crystal & space group & method & remark & total magnetic moment [μB/formula unit] \\
\hline
GaLiN$_4$Sn$_2$ & I$\bar{4}$2m & HSE06 & - & 0.00 \\
Fe$_4$N & Pm$\bar{3}$m & PBEsol & - & 7.70 \\
Co$_3$Ga$_2$Sc$_3$Sn & P$\bar{6}$2m & r2SCAN & the magnetic order is undecided & 0.00 \\
Sr$_{41}$Zn$_{19}$ & P2/m & r2SCAN & - & 0.00 \\
BaGa$_2$GeS$_6$ & P1 & r2SCANh & - & 0.00 \\
CuSb2Xe4F20 & I-4 & r2SCAN+rVV10 & - & 1.00 \\
KMnO3 (potassium manganese oxide) & P4mm & r2SCAN+U & the magnetic order is undecided & 2.81 \\
TaNb4Ga3 & I4/mcm & r2SCAN & - & 0.00 \\
Fr$_2$I$_6$LiYb & Fm$\bar{3}$m & r2SCAN+rVV10 & - & 0.94 \\
CoRhSe$_4$Ti & Cm & r2SCAN & other calculations of this phase find no net moment & 2.00 \\
BaFe$_4$O$_7$ & Pmmn & r2SCAN+U & - & 0.00 \\
InLaO$_3$ & R3c & r2SCAN & - & 0.00 \\
AgMnRhSn & F$\bar{4}$3m & BLYP & another spin order may be lower & 4.02 \\
half-Heusler HfPdSn & F-43m & r2SCAN & - & 0.00 \\
Se$_{26}$Zn$_{27}$ & F$\bar{4}$3m & r2SCAN & - & 0.00 \\
F$_6$NiPt & R$\bar{3}$ & r2SCAN & - & 2.0 \\
Mg$_4$P$_6$Rh$_7$ & Im$\bar{3}$m & r2SCAN & - & 0.00 \\
monoclinic O$_6$Sr$_2$WZn & - & HSE06 & - & 0.00 \\
GaPSe2S2 & C2 & r2SCAN+rVV10 & - & 0.00 \\
FeRhCo2 & P4/mmm & HSE06 & another spin order may be lower & 8.24 \\
InKTe$_2$ & I$\bar{4}$2d & r2SCAN & - & 0.00 \\
Ti2SbP & P63/mmc & r2SCAN & - & 0.00 \\
TbTe & Fm-3m & PBEsol & 4f moments left out & 0.00 \\
C$_2$V$_5$ & C2/c & OFR2 & - & 0.00 \\